Computed values

compound  space group  case  theory  remark  result
CsSmZnTe3  Cmcm, No. 63  (0 1 0)-oriented surface, terminated by Cs over 2 Te, from the bulk band edges  r²SCAN+rVV10  4f levels left out  surface electron affinity 1.47 eV
Al4CO4  Cmc2_1, No. 36  oxygen-on-carbon antisite defect  r²SCAN with HSE06 band edges  -  emission width at 300 K (hole capture at charge +1) 0.86 eV
NiPt2  Cmmm, No. 65  -  SCAN+rVV10  -  density of states within about 0.2 eV of the Fermi level 1.082 states/eV per atom; spin polarisation near the Fermi level -45.33 %; largest spin moment on one atom 1.042 μB
AcNiZn  P-6m2, No. 187  -  r2SCAN meta-GGA  -  field gradient Vzz (Ac) -12.7 ×10²¹ V/m²; field gradient's asymmetry (Ac) 0.00; field gradient Vzz (Ni) 3.98 ×10²¹ V/m²; field gradient's asymmetry (Ni) 0.00; quadrupole coupling size (Ni) 15.6 MHz; highest NQR line (Ni) 7.79 MHz
Y2PdPt3Ge4  P-4m2  -  r2SCAN meta-GGA  -  mean Bader basin volume (Y) 15.8 Å³; mean Bader basin volume (Pd) 19.1 Å³; mean Bader basin volume (Pt) 23.6 Å³; mean Bader basin volume (Ge) 15.6 Å³
ReAlGe  I4mm  -  r2SCAN meta-GGA  -  formation energy -0.26 eV/atom
ScCuIn  P6_3/mmc, No. 194  -  r2SCAN meta-GGA  -  resistivity times mean free path, ρλ (in the basal plane) 14.51 10⁻¹⁶ Ω m²; resistivity times mean free path, ρλ (along c) 6.992 10⁻¹⁶ Ω m²; Poisson's ratio (Hill average) 0.277; longitudinal speed of sound in a polycrystal 4.761 km/s; transverse speed of sound in a polycrystal 2.646 km/s; elastic Debye temperature 330.6 K
Sn2Ge3Se2Te3  Imm2, No. 44  +3% uniaxial strain along [001]  LDA (VWN)  -  computed band gap 0.00 eV
V6WMo  Amm2, No. 38  -  r2SCAN meta-GGA  -  nearest neighbours (V–V) 2.58 Å; nearest neighbours (V–Mo) 2.60 Å; nearest neighbours (V–W) 2.60 Å
CrNi15Zn4  P4/mmm  -  r2SCAN meta-GGA  -  site moments (Cr) -2.34 μB
SrAu2SiSe4  I222, No. 23  -  HSE06 hybrid DFT  -  computed least direct gap 1.75 eV; computed band gap with spin-orbit coupling 1.31 eV
YBi2O4Br  P4/mmm, No. 123  -  r2SCAN meta-GGA  -  strongest infrared line 277 cm-1; strongest infrared line's intensity 4524 km/mol; total infrared intensity 7185 km/mol; highest polar longitudinal frequency 542 cm-1
La4IrS3  I4/mmm  -  r²SCAN+rVV10  -  absorption of a small sphere in water (400 to 700 nm) 14 μm²/μm³; absorption of a small sphere in water (700 to 1350 nm) 14 μm²/μm³
V9Mn2  C2/m  -  r2SCAN meta-GGA  metallic, and in good metals electrons carry most of the heat  bulk over shear modulus 3.93; longitudinal sound speed 6.49 km/s; transverse sound speed 2.83 km/s; mean sound speed 3.19 km/s; Debye temperature 409 K; minimum lattice thermal conductivity 1.2 W/(m K)
Sc3Ru3As2P  P-62m, No. 189  -  r2SCAN meta-GGA  -  field gradient Vzz (Sc) -1.23 ×10²¹ V/m²; field gradient's asymmetry (Sc) 0.69; quadrupole coupling size (Sc) 6.52 MHz; highest NQR line (Sc) 1.33 MHz; field gradient Vzz (Ru) 0.92 ×10²¹ V/m²; field gradient's asymmetry (Ru) 0.12
K3NiNp2O9  P-3m1, No. 164  -  r²SCAN+U  -  formation energy -2.51 eV/atom
Pd7Sb  Fm-3m, No. 225  -  DFT (PBEsol)  -  formation energy -0.24 eV/atom
Ca6Ag5Ga  Cmmm  -  r2SCAN meta-GGA  -  absorption of a small sphere in water (400 to 700 nm) 44 μm²/μm³; absorption of a small sphere in water (700 to 1350 nm) 5.4 μm²/μm³
AgAu4Zn3  I4/mmm  -  r2SCAN meta-GGA  -  field gradient Vzz (Ag) -2.46 ×10²¹ V/m²; field gradient's asymmetry (Ag) 0.00
K3HoSi2O7  P6_3/mcm, No. 193  -  r2SCAN meta-GGA  -  hole mass (in the ab plane) 1.6 m_e; hole mass (along c) 9.7 m_e
Pd3TiSe4  P-43m  -  r²SCAN+rVV10  -  colour CIELAB (L*) 55; colour CIELAB (a*) 36; colour CIELAB (b*) -4; colour CIELAB (C*) 36
Y2ZnS4  Pnma  F on S's site, site 4c at 0.07 0.25 0.74  r²SCAN with HSE06 band edges  -  zero phonon line (hole capture at charge -1) 2.68 eV; relaxation energy (hole capture at charge -1) 0.99 eV; mean phonon energy (hole capture at charge -1) 27 meV; lower bound on the Huang Rhys factor (hole capture at charge -1) 36.4; classical barrier to nonradiative capture (hole capture at charge -1) 0.73 eV; emission peak if radiative (hole capture at charge -1) 1.69 eV
Sc4Sb3  I-43d, No. 220  (2 1 1)-oriented surface  r²SCAN+rVV10  -  surface energy 1.24 J/m2
Pd(IO3)2  Pbca, No. 61  oxygen monovacancy, site 8c at 0.18 -0.01 0.45  DD-RSH-CAM  -  transition level above valence band (0/-1) 2.81 eV; transition level below conduction band (0/-1) 1.50 eV